{"formula": "YAgHfSe4", "sg": "P4_122", "xc": "HSE06", "conventional cell volume (28 atoms) [Å³]": 752.9}
{"formula": "ZrNb3C4", "sg": "Pmmm", "xc": "HSE06", "unit-cell volume (Z = 1) [Å³]": 91.60}
{"formula": "Pd5Cu3", "sg": "Cmmm", "xc": "r2SCAN+rVV10", "unit cell volume (16 atoms) [Å³]": 216.6}
{"formula": "GeSi7", "sg": "I-42m", "xc": "PBE", "conventional cell volume (16 atoms) [Å³]": 332.6, "volume per atom [Å³]": 20.79}
{"formula": "white tin (elemental tin)", "xc": "PBEsol", "unit-cell volume [Å³]": 106.7, "number of atoms in the cell": 4}
{"formula": "TiCu2Ga", "sg": "F-43m", "xc": "PBEsol", "cell volume [Å³]": 210.5, "number of formula units Z": 4}
{"formula": "Mo2CoNi", "sg": "I4/mmm", "xc": "SevenNet-l3i5 (machine-learned potential)", "volume of the unit cell [Å³]": 104.9, "number of atoms in the cell": 8}
{"formula": "NiIn3O6", "sg": "Pcca", "xc": "r2SCAN+U", "unit cell volume (80 atoms) [Å³]": 974.4}
{"formula": "Rh2CuGa", "sg": "Fm-3m", "xc": "r2SCAN+rVV10", "conventional cell volume [Å³]": 206.9, "number of atoms in the cell": 16}
{"formula": "Mo", "sg": "Im-3m", "xc": "AM05", "volume of the conventional unit cell [Å³]": 30.58, "number of atoms in the cell": 2}
{"formula": "CdPt5P", "sg": "P4/mmm", "xc": "HSE06", "cell volume (7 atoms) [Å³]": 109.2}
{"formula": "Co2IO6", "sg": "P-31c", "xc": "r2SCAN", "unit cell volume (Z = 2) [Å³]": 186.3}
{"formula": "In2Ga3AlP6", "sg": "P3m1", "xc": "GFN1-xTB (tight binding)", "unit-cell volume [Å³]": 280.3, "number of atoms in the cell": 12}
{"formula": "Zr2NbRuN4", "sg": "Pmm2", "xc": "PBEsol", "volume of the unit cell (8 atoms) [Å³]": 90.73}
{"formula": "δ-TiH2", "sg": "Fm-3m", "xc": "PBEsol", "volume of the conventional unit cell [Å³]": 83.79, "number of formula units Z": 4, "volume per atom [Å³]": 6.983}
{"formula": "InGaTe3", "sg": "P6_3/mmc", "xc": "PBE", "cell volume V (Z = 2) [Å³]": 332.3, "volume per atom [Å³]": 33.23}
{"formula": "Mg5ZnO6", "sg": "Cmmm", "xc": "PBE+D4", "cell volume (Z = 2) [Å³]": 233.5}
{"formula": "Ni2Cu3AlIn4", "sg": "Cm", "xc": "r2SCAN", "volume of the unit cell [Å³]": 318.1, "number of formula units Z": 2}
{"formula": "Ta2CoNi6", "sg": "C2/m", "xc": "r2SCAN", "cell volume [Å³]": 214.6, "number of atoms in the cell": 18}
{"formula": "Fe5Si2B", "sg": "I4/mcm", "xc": "r2SCAN", "unit cell volume [Å³]": 334.7, "number of atoms in the cell": 32}
{"formula": "Ni2Co3Cu3Al8", "sg": "Amm2", "xc": "MACE-MPA-0 (machine-learned potential)", "volume of the conventional unit cell [Å³]": 390.5, "number of formula units Z": 2, "volume per atom [Å³]": 12.20}
{"formula": "NaBiS2", "sg": "R-3m", "xc": "vdW-DF-cx", "unit cell volume (hexagonal axes, Z = 3) [Å³]": 288.5}
{"formula": "HgZrCO", "sg": "P3m1", "xc": "PBEsol", "cell volume V (4 atoms) [Å³]": 68.16}
{"formula": "Mg2CdO3", "sg": "Cc", "xc": "HSE06", "volume of the conventional unit cell (Z = 4) [Å³]": 315.5}
{"formula": "BiIn7Sb2Te6", "sg": "P1", "xc": "HSE06", "cell volume V [Å³]": 584.3, "number of atoms in the cell": 16}
{"formula": "Cs2Al2P2S", "sg": "C2/m", "xc": "PET-OMAD-S (machine-learned potential)", "unit cell volume (Z = 2) [Å³]": 378.8}
{"formula": "Ti3HfC4", "sg": "Cmmm", "xc": "PET-OMat-S (machine-learned potential)", "unit cell volume [Å³]": 173.4, "number of formula units Z": 2}
{"formula": "InSH", "sg": "P-6m2", "xc": "PET-OMAD-S (machine-learned potential)", "volume of the conventional unit cell [Å³]": 42.49, "number of formula units Z": 1}
{"formula": "Ga4SnSb2S", "sg": "Fmm2", "xc": "HSE06", "unit-cell volume (96 atoms) [Å³]": 2610}
{"formula": "Ni2PdBe3", "sg": "P4/mmm", "xc": "PBEsol", "unit cell volume (6 atoms) [Å³]": 56.58, "volume per atom [Å³]": 9.430}
{"formula": "Ga4P3As", "sg": "Amm2", "xc": "GFN1-xTB (tight binding)", "conventional cell volume [Å³]": 365.3, "number of atoms in the cell": 16}
{"formula": "Ca8Pd", "sg": "Fm-3m", "xc": "HSE06", "unit cell volume (36 atoms) [Å³]": 1457}